{"compound": "ThNi", "space_group": "Pnma", "method": "r2SCAN meta-GGA", "unscreened plasma energy of free electrons [eV]": 2.78, "least unscreened plasma energy over polarisations [eV]": 2.42, "lowest plasmon [eV]": 14.10, "plasmonic quality −ε1/ε2 at 633 nm": 0.25, "sunlight absorbed by an opaque piece [%]": 35, "daylight through a 10 nm film [%]": 19}
{"compound": "Ni6NbSb", "space_group": "Pmm2", "method": "r2SCAN meta-GGA", "unscreened plasma energy of free electrons [eV]": 3.35, "least unscreened plasma energy over polarisations [eV]": 2.98, "lowest plasmon [eV]": 16.10, "sunlight absorbed by an opaque piece [%]": 40, "daylight through a 10 nm film [%]": 16, "width of hyperbolic range [eV]": 0.00}
{"compound": "Ga2Mg7", "space_group": "P-31m", "method": "r2SCAN meta-GGA", "unscreened plasma energy of free electrons [eV]": 6.26, "least unscreened plasma energy over polarisations [eV]": 5.99, "lowest plasmon [eV]": 11.88, "plasmonic quality −ε1/ε2 at 633 nm": 2.0, "sunlight absorbed by an opaque piece [%]": 13, "daylight through a 10 nm film [%]": 17}
{"compound": "InNiY", "space_group": "Pnma", "method": "r2SCAN meta-GGA", "unscreened plasma energy of free electrons [eV]": 3.41, "least unscreened plasma energy over polarisations [eV]": 2.80, "lowest plasmon [eV]": 12.97, "plasmonic quality −ε1/ε2 at 633 nm": 0.17, "sunlight absorbed by an opaque piece [%]": 41, "daylight through a 10 nm film [%]": 25}
{"compound": "Ni9SiSb2", "space_group": "P4/mmm", "method": "r2SCAN meta-GGA", "unscreened plasma energy of free electrons [eV]": 3.24, "least unscreened plasma energy over polarisations [eV]": 2.84, "lowest plasmon [eV]": 17.80, "plasmonic quality −ε1/ε2 at 633 nm": 0.52, "sunlight absorbed by an opaque piece [%]": 39, "daylight through a 10 nm film [%]": 25}
{"compound": "SnNiGe", "space_group": "F-43m", "method": "r2SCAN meta-GGA", "unscreened plasma energy of free electrons [eV]": 6.17, "lowest plasmon [eV]": 16.00, "plasmonic quality −ε1/ε2 at 633 nm": 0.08, "sunlight absorbed by an opaque piece [%]": 38, "daylight through a 10 nm film [%]": 16, "mean interband ε2 from 800 to 2500 nm": 21}
{"compound": "DyNi12B6", "space_group": "R-3m", "method": "r2SCAN meta-GGA", "unscreened plasma energy of free electrons [eV]": 3.35, "least unscreened plasma energy over polarisations [eV]": 3.24, "lowest plasmon [eV]": 13.47, "plasmonic quality −ε1/ε2 at 633 nm": 0.32, "sunlight absorbed by an opaque piece [%]": 40, "daylight through a 10 nm film [%]": 29}